Au2IrCa8 (space group Cm) by r2SCAN meta-GGA -> E above hull 63 meV/atom, cohesive energy E_c 3.21 eV atom⁻¹, DOS at E_F 0.51 per eV per atom, unrenormalized Sommerfeld coefficient γ_0 13.2 mJ/(mol K²), mass density 4.34 g/cc, SOC-corrected formation energy -0.418 eV atom⁻¹
Au5Sn alloyed with Cu at 4 of 20 Au positions by r2SCAN meta-GGA -> reaction volume change ΔV/V_0 (elements → compound) -3.98 %, formation enthalpy ΔH_f -0.0268 eV/atom, energy above competing phases 0.056 eV/atom
GaCo3 (space group I4/mmm) by PBEsol+DMFT -> electronic specific-heat coefficient γ 66.88 mJ/(mol K²)
Ga4CuPd3Y2 (space group P-4m2) by r2SCAN meta-GGA -> E above hull 36 meV/atom, cohesive energy E_c 4.31 eV atom⁻¹, DOS at E_F 0.59 per eV per atom, unrenormalized Sommerfeld coefficient γ_0 13.9 mJ/(mol K²), mass density 7.72 g/cc